vdW-DF-C09 predicts that Li2ZnSiS2Te2 (C2, #5) has a cell volume per atom of 23.0 A^3/atom. r²SCAN predicts that Ag2GaAlO4 (silver gallium aluminum oxide) (I-4, #82) has a cell volume per atom of 13.1 A^3/atom. r²SCAN predicts that ErAuO3 (erbium gold oxide) (P21/m, #11) has a cell volume per atom of 12.4 A^3/atom. r²SCAN+rVV10 predicts that Fr3Cu2Cl8 (francium copper chloride) (C2/m, #12) has a cell volume per atom of 31.5 A^3/atom.